Calculated properties

We ran r2SCAN+U on Sr2NiWO6 [I4/m] and found that its unit cell volume is 245.8 Å³ and its number of atoms in the cell is 20.
When ZrRuNiGa [F-43m] is calculated with LDA, the unit cell volume is 228.2 Å³ and the number of atoms in the cell is 16.